Calculated properties

| formula | space group | case | experiment | functional | remark | result |
|---|---|---|---|---|---|---|
| BBaBiO<sub>4</sub> | Pnma | absolute temperature 300 K | - | DFT-r2SCAN | - | lattice thermal conductivity κ<sub>L</sub> 2.4 W/mK; isotopically pure κ<sub>ph</sub> 2.5 W/mK; κ<sub>ph</sub> with boundary scattering for 100 nm grains 1.9 W/mK; lattice component of thermal diffusivity 1.2 mm²/s; ρc_v 1.96 MJ/(m³ K); specific-heat-weighted anharmonic phonon linewidth in percent of frequency 2.8 |
| Ag<sub>2</sub>P<sub>2</sub>Si | I-42d | - | - | r2SCAN with spin–orbit coupling | The undoped crystal's own electrons and holes change the coefficient by 10 μV/K or more up to 10¹⁸ per cm³ at 600 K and up to 10¹⁹ at 900 K, and the second set's often at heavier doping and lower temperature too. Those values, of which some even have their sign reversed, hang on the gap, and on giving electrons and holes the same relaxation time. r2SCAN usually makes a gap too narrow. HSE06 gives these bands a gap of 0.62 eV | undoped Seebeck coefficient α at 300 K (scattering rate ∝ DOS) -27 μV K⁻¹; undoped Seebeck coefficient α at 600 K (scattering rate ∝ DOS) -84 μV K⁻¹; undoped Seebeck coefficient α at 900 K (scattering rate ∝ DOS) -114 μV K⁻¹ |
| ClN<sub>3</sub>Nd<sub>6</sub>S<sub>4</sub> | Pnma | - | - | DFT-r2SCAN | - | Bader volume averaged over Nd sites 19.4 Å3; Bader volume averaged over N sites 18.4 Å3; Bader volume averaged over S sites 29.4 Å3; Bader volume averaged over Cl sites 26.2 Å3 |
| MnMo<sub>3</sub>O<sub>8</sub>Zn (11-24) surface | P6<sub>3</sub>mc | - | - | r2SCAN+U | - | surface energy 1.18 J m-2 |
| O<sub>4</sub>Sn<sub>3</sub>Zn | Pmm2 | - | - | vdW-DF-C09 | - | min. optical phonon freq. at Γ (imag. as negative) 67.72 cm^-1 |
| Cd<sub>2</sub>S<sub>7</sub>Zn<sub>5</sub> | R3m | - | - | PET-MAD-S 1.6 (machine-learned potential) | - | min. optical phonon freq. at Γ (imag. as negative) 27.16 cm^-1; lattice thermal conductivity (κ<sub>xx</sub> + κ<sub>yy</sub> + κ<sub>zz</sub>)/3 at 300 K 8.536 W/mK; κ<sub>L</sub> perpendicular to c at 300 K 9.869 W/mK; κ<sub>L</sub>,c(300 K) 5.871 W/mK; Tr(κ<sub>L</sub>)/3 at 300 K with zero isotopic mass variance 8.945 W/mK |
| P<sub>2</sub>Pd | C2/c | lattice fixed to that of NiP<sub>2</sub> | unstrained P2Pd (C2/c): band gap = 0.65 eV | DFT-HSE06 | - | theoretical VBM–CBM gap 0.97 eV |
| RuIn<sub>3</sub>(101) with a Pt(110) overlayer | - | - | - | r2SCAN+rVV10 | this method failed a lab check: work of separation | work of interfacial separation 3.85 J m-2 |
| eriochalcite (CuCl<sub>2</sub>·2H<sub>2</sub>O) | - | - | - | r2SCAN+U+rVV10 | - | zz component of the Cu electric-field-gradient tensor in its principal axis system -16.7 ×10²¹ V/m²; EFG asymmetry parameter η at the Cu site 0.29; Cu quadrupolar coupling constant C<sub>Q</sub> (absolute value) 88.8 MHz; highest ν<sub>NQR</sub>(Cu) 45.0 MHz; zz component of the O electric-field-gradient tensor in its principal axis system -16.8 ×10²¹ V/m²; EFG asymmetry parameter η at the O site 0.42 |
| RbAlS2 | C2/c | - | - | TASK | - | photon energy at which the absorption coefficient reaches 10 μm⁻¹ 6.663 eV; power reflection coefficient at 589 nm 7.668 %; index of refraction at 589 nm 1.766; imaginary part of the refractive index at 589 nm 0.000; index of refraction at 193 nm 2.298; imaginary part of the refractive index at 193 nm 0.116 |
| Sr2HfVO6 | C2/m | - | - | r2SCAN+U | - | elastic constant C<sub>46</sub> -7.7 GPa |
| α-quartz GeO<sub>2</sub> | - | Al interstitial migration, q=+3 | - | RPA+ on r2SCAN's orbitals | this method missed its lab check | migration energy along the [0 0 1] direction 0.40 eV |
| CuIr2O6 | P42/mnm | - | - | r2SCAN+U | - | mean Bader charge on copper atoms 1.34 e; mean Bader charge on iridium atoms 2.06 e; mean Bader charge on oxygen atoms -0.91 e |
| ε-HMg<sub>2</sub>O<sub>5</sub>P | - | absolute temperature 300 K | - | DFT-r2SCAN | - | upper cut-off frequency enclosing 90% of the integrated spectral thermal conductivity κ(ω) for 100 nm grains 282 cm^-1 |
| Cs4SrU3O12 | Im-3m | - | - | DFT-r2SCAN | - | density of states effective mass for electrons 29 mₑ; conduction band effective density of states N<sub>c</sub> at 300 K 4e+21 cm⁻³; CB1–CB2 separation 0.00 eV; m<sub>h</sub> 2.3 mₑ; density-of-states mass m<sub>d</sub>* for holes 4.1 mₑ; effective valence band density of states (300 K) 2.1e+20 cm⁻³ |
| CoF<sub>5</sub>Ga | C2/c | - | - | r2SCAN+U | - | max. atomic-sphere spin moment m<sub>s</sub> 2.61 μ_B |